Computed values

| compound | space group | theory | largest sphere-integrated Cu moment magnitude [Bohr magnetons] |
|---|---|---|---|
| SrCu7O12 | Im-3 | HSE06 hybrid DFT | 0.97 |